A neutral vacant Ag site (Va<sub>Ag</sub>) in Ag<sub>2</sub>MgGaF<sub>7</sub> (No. 74) (4c site (0.25, 0.25, 0.25), under Ag-rich conditions) was studied in DFT (r2SCAN), where its unrelaxed formation energy equals 1.40 eV and its change of net moment equals 1 μB.